Sc3HfSn2C2 (P3m1) / r²SCAN / cell volume (8 atoms) 143.8 Å³
FrKI₂ (R3̄m) / PET-MAD-S 1.6+D3(BJ) (machine-learned potential) / unit cell volume (hexagonal axes, Z = 3) 621.3 Å³